DFT results

When C₇H₁₂ClO₆P (No. 2) is calculated with r2SCAN+rVV10, the minimum hydrogen–oxygen bond distance d_min is 0.97 Å, the minimum carbon–hydrogen bond distance d_min is 1.08 Å, the minimum carbon–oxygen bond distance d_min is 1.22 Å, the nearest-neighbour C–C distance is 1.38 Å, the minimum phosphorus–oxygen bond distance d_min is 1.50 Å and the minimum carbon–chlorine bond distance d_min is 1.79 Å. When FrCuUSe₃ (francium copper uranium selenide) (No. 63) is calculated with r2SCAN+rVV10, the electron band mass is 3.00 m₀. We ran r²SCAN on La₆NiIn₂ intermetallic (No. 189) and found that its minimum lanthanum–nickel bond distance d_min is 2.88 Å and its minimum lanthanum–indium bond distance d_min is 3.40 Å. We ran r2SCAN+rVV10 on BaMgBiF (barium magnesium bismuth fluoride) (No. 129) (evaluated at temperature T = 600 K) and found that its phonon thermal conductivity in the a direction inside one 100 nm grain is 1.6 W/(m K), its phonon thermal conductivity in the b direction inside one 100 nm grain is 1.6 W/(m K) and its intragrain lattice thermal conductivity along c for a grain size of 100 nm is 1.1 W/(m K).